Simulation summary

[r2SCAN meta-GGA] CoPd2 (Immm): volume of the unit cell (Z = 2) = 83.22 Å³, volume per atom = 13.87 Å³
[DFT (PBE)] GaAl5Sb6 (gallium aluminum antimonide) (Pmm2, #25): cell volume V (12 atoms) = 362.6 Å³
[DFT (PBE)] L12 ScAl3: cell volume = 69.20 Å³, number of formula units Z = 1
[DFT (PBEsol)] CuNbO3 (copper niobium oxide) (R-3c, #167): cell volume V (hexagonal axes, 30 atoms) = 326.9 Å³
[r2SCAN+U] TlVCl3 (Pnma): volume of the conventional unit cell = 510.2 Å³, number of atoms in the cell = 20
[r2SCAN meta-GGA] Mg4In3Cd intermetallic (P4/mmm, #123): cell volume (Z = 1) = 177.8 Å³
[DFT (PBE)] Sc2AuGe (scandium gold germanide) (Fm-3m, #225): cell volume (Z = 4) = 311.7 Å³
[r2SCAN+rVV10] C14H10ClN3Pd (C2/c, #15): cell volume (116 atoms) = 1202 Å³
[PET-MAD-S 1.6 (machine-learned potential)] KRb3Na2Ir2Br12 (Cm, #8): conventional cell volume = 1315 Å³, number of formula units Z = 2
[r2SCAN meta-GGA] FeTh2Se5 (iron thorium selenide) (C2/c, #15): conventional cell volume (Z = 4) = 789.4 Å³, volume per atom = 24.67 Å³
[DFT (PBEsol)] half-Heusler TbNiSb: unit cell volume (12 atoms) = 246.4 Å³, volume per atom = 20.53 Å³
[r2SCAN meta-GGA] Zr2AuIn intermetallic (P4/mmm, #123): unit-cell volume (4 atoms) = 82.04 Å³, volume per atom = 20.51 Å³
[DFT (PBEsol)] TiMoSiC3 (P3m1): cell volume V (12 atoms) = 143.3 Å³
[r2SCAN meta-GGA] GaAl2 intermetallic (Pnma, #62): unit cell volume (Z = 4) = 195.2 Å³
[r2SCAN+rVV10] o-SiP2 (Pbam, #55): unit cell volume = 495.8 Å³, number of formula units Z = 8
[DFT (PBEsol)] ordered BaMg0.75Cd0.25 (Im-3m, #229): volume of the conventional unit cell = 611.5 Å³, number of atoms in the cell = 16, volume per atom = 38.22 Å³
[r2SCAN+rVV10] Nb3InBi intermetallic (Pmma, #51): volume of the conventional unit cell = 425.2 Å³, number of formula units Z = 4
[MACE-MPA-0+D3(BJ) (machine-learned potential)] BiSI (P21/m, #11) (remark: doubtful: it relaxed to a cell whose proportions differ from the given one's by over 8%): unit cell volume (6 atoms) = 198.1 Å³
[HSE06 hybrid DFT] Nb2RuCo (P4/mmm): cell volume (4 atoms) = 58.70 Å³
[DFT (PBEsol)] RhAu (P4/mmm): volume of the unit cell = 30.39 Å³, number of formula units Z = 1
[r2SCAN+rVV10] Cd3In intermetallic (Pm-3m, #221): conventional cell volume = 88.68 Å³, number of atoms in the cell = 4
[r2SCAN meta-GGA] BaIr3Ga2 intermetallic (P6/mmm, #191): conventional cell volume = 110.2 Å³, number of formula units Z = 1
[r2SCAN meta-GGA] RhGeTe (Pbca, #61): unit-cell volume = 476.6 Å³, number of atoms in the cell = 24
[r2SCAN+rVV10] K2Tl2Al3F13 (potassium thallium aluminum fluoride) (P21/m, #11): unit cell volume = 582.4 Å³, number of atoms in the cell = 40, volume per atom = 14.56 Å³
[r2SCAN meta-GGA] K4AmF10 (potassium americium fluoride) (C2/m, #12): unit-cell volume (30 atoms) = 520.5 Å³, volume per atom = 17.35 Å³
[r2SCAN+rVV10] AgCuSe6 (silver copper selenide) (C2/m, #12): conventional cell volume = 390.9 Å³, number of atoms in the cell = 16
[r2SCAN meta-GGA] Mg2CoIrP2 (magnesium cobalt iridium phosphide) (Ibam, #72): volume of the unit cell = 357.8 Å³, number of formula units Z = 4
[r2SCAN meta-GGA] TiTaCN (P4/mmm, #123): unit cell volume = 41.38 Å³, number of formula units Z = 1, volume per atom = 10.35 Å³
[vdW-DF2] diamond cubic Si (Fd-3m, #227): conventional cell volume (8 atoms) = 173.3 Å³
[HSE06 hybrid DFT] BeHgCd2S4 (R3m): cell volume V (hexagonal axes) = 544.2 Å³, number of atoms in the cell = 24
[r2SCAN+U] ZnNiMnO4 (zinc nickel manganese oxide) (Imma, #74): cell volume = 284.5 Å³, number of atoms in the cell = 28
[r2SCAN meta-GGA] RbV2O4 (I4/mmm): cell volume = 220.5 Å³, number of formula units Z = 2